{"formula": "lutetium niobate", "sg": "C2/m, no. 12", "case": "hole-type charge carriers", "xc": "r²SCAN with spin–orbit coupling", "remark": "The holes are so heavy that they may hop rather than move in bands, which the calculation assumes", "thermopower at 600 K for a doping level of 1e+18 cm⁻³ [μV/K]": 840, "thermopower at 600 K for a doping level of 1e+19 cm⁻³ [μV/K]": 642, "thermopower at 600 K for a doping level of 1e+20 cm⁻³ [μV/K]": 444, "thermopower at 600 K for a doping level of 1e+21 cm⁻³ [μV/K]": 245}
{"formula": "Am2ON", "sg": "R-3m", "xc": "r2SCAN meta-GGA", "real part of the dielectric constant at a wavelength of 633 nm": 4.1, "absorptive part ε_2 of the complex permittivity for 633 nm light": 6.2}
{"formula": "AlZnAsS", "sg": "R3m, no. 160", "case": "N incorporated on the S sublattice", "xc": "r²SCAN with HSE06 band edges", "acceptor ionization energy (0/1−) [eV]": 0.08, "E_c − ε(0/1−) [eV]": 2.19}
{"formula": "Hf3O3N2", "sg": "Cm", "case": "electrons", "xc": "r²SCAN with spin–orbit coupling", "maximum S²σ/τ at 300 K [×10¹⁰ W/(m K² s)]": 10, "maximum S²σ/τ at 600 K [×10¹⁰ W/(m K² s)]": 20, "maximum S²σ/τ at 900 K [×10¹⁰ W/(m K² s)]": 28}